Computed values

r2SCAN run on Ru4 Sn6 Y1 [I-42m] finished: unit cell volume = 462.7 Å³, number of formula units Z = 2
r2SCAN+U run on Co1 Cs3 Fe1 O5 [C2221] finished: unit cell volume = 826.4 Å³, number of formula units Z = 4
PBE run on ordered Sb2Se1.5Te1.5 [C2/m] finished: unit cell volume (20 atoms) = 639.6 Å³
r2SCAN run on Cu1 Ir1 La1 Zn1 [R3m] finished: unit cell volume (hexagonal axes) = 238.3 Å³, number of formula units Z = 3
r2SCAN run on At1 Cu1 O6 Sr2 [C2/m] finished: unit cell volume (20 atoms) = 267.6 Å³
HSE06 run on Ca3 Co1 O6 [C2/m] finished: unit cell volume = 246.6 Å³, number of atoms in the cell = 20
r2SCAN run on Ra2GdSbO6 [Fm-3m] finished: unit cell volume (40 atoms) = 631.2 Å³
r2SCAN+rVV10 run on Ir1 S2 [Pnma] finished: unit cell volume (Z = 8) = 399.4 Å³
AFQMC run on zincblende Si0.5Ge0.5 finished: unit cell volume = 169.2 Å³, number of atoms in the cell = 8
r2SCAN run on rhombohedral CuScO2 finished: unit cell volume (hexagonal axes, Z = 3) = 153.9 Å³
r2SCAN run on Bi1 I1 Mg1 Te2 [C2/m] finished: unit cell volume = 682.2 Å³, number of atoms in the cell = 20
PBE run on Ga2 Gd1 [P63/mmc] finished: unit cell volume = 130.1 Å³, number of atoms in the cell = 6, volume per atom = 21.68 Å³